Ba2RuFeO6 (space group Fm-3m) by PBEsol (remark: doubtful) → unit cell volume 502.1 Å³, number of formula units Z 4, volume per atom 12.55 Å³
NaLi5Bi2 (space group P3m1) by LDA → unit cell volume 171.1 Å³, number of formula units Z 1, volume per atom 21.38 Å³
tetragonal Pd7In (space group I4/mmm) by r2SCAN → unit cell volume (16 atoms) 246.7 Å³
solid hydrogen peroxide (HO) by LDA → unit cell volume (Z = 8) 104.3 Å³
orthorhombic ZrMoS4 (space group Pmmn) by optB88-vdW → unit cell volume 240.8 Å³, number of formula units Z 2
rhombohedral ordered HgS0.6Se0.2Te0.2 (space group R3m) by r2SCAN+D3(BJ)-ATM → unit cell volume (hexagonal axes) 844.0 Å³, number of atoms in the cell 30
orthorhombic CsHgSbS3 (space group Cmc2_1) by LDA → unit cell volume 656.9 Å³, number of formula units Z 4
tetragonal ordered Hf0.5Ti0.5Sn (space group P4/mmm) by r2SCAN-L → unit cell volume (4 atoms) 82.81 Å³
rhombohedral LaYGa2O6 (space group R32) by PW91 → unit cell volume (hexagonal axes, 30 atoms) 356.3 Å³
ScSbS3 (space group P21/m) by HSE06+D3(BJ) → unit cell volume (Z = 2) 220.4 Å³, volume per atom 22.04 Å³
monoclinic RbLaHfZrO6 (space group Cm) by PBE → unit cell volume 289.4 Å³, number of formula units Z 2
Zr4Mo3WSi4 (space group C2/m) by PET-MAD-S 1.6 (machine-learned potential) → unit cell volume 410.7 Å³, number of formula units Z 2, volume per atom 17.11 Å³
orthorhombic Li2TaNbO6 (space group Amm2) by PBEsol → unit cell volume 277.8 Å³, number of formula units Z 2
hcp Mg (space group P63/mmc) by PET-MAD-S 1.6 (machine-learned potential) → unit cell volume 45.54 Å³, number of atoms in the cell 2
orthorhombic Y4Zr4BiSb3 (space group Amm2) by r2SCAN → unit cell volume (24 atoms) 616.5 Å³
zinc-blende ZnTe by r2SCAN → unit cell volume (8 atoms) 228.7 Å³
Sn2S3Te (space group P3m1) by PBE+D3(BJ) → unit cell volume (6 atoms) 146.5 Å³, volume per atom 24.42 Å³
hexagonal Al2ZnSnO6 (space group P-6m2) by PBEsol → unit cell volume (10 atoms) 110.8 Å³
Li4MgZn11In20Te8Se36 (space group C2) by r2SCAN+rVV10 → unit cell volume 4456 Å³, number of formula units Z 2
Cd2STe (space group P3m1) by PBEsol → unit cell volume (4 atoms) 117.2 Å³
SnO2 (space group Pccn) by CHGNet 0.3.0 (machine-learned potential) → unit cell volume 446.5 Å³, number of atoms in the cell 24
monoclinic Cd3MgZn2Se5Te (space group Cm) by r2SCAN → unit cell volume (24 atoms) 655.1 Å³
K5CsS6 (space group Amm2) by PBE → unit cell volume (24 atoms) 795.0 Å³
tetragonal CdN2 (space group I4/mmm) by r2SCAN → unit cell volume 318.9 Å³, number of atoms in the cell 6